1. Mg$_2$CoGa$_3$ (#63): DFT (r2SCAN) conventional cell volume (Z = 4) 375.4 Å³